DFT results

compound & space group & functional & remark & electronic density of states near the Fermi level (within about 0.4 eV) [states/eV per atom] \\
\hline
Ru2RhAl3 & P-3m1 & WC & doubtful & 0.501 \\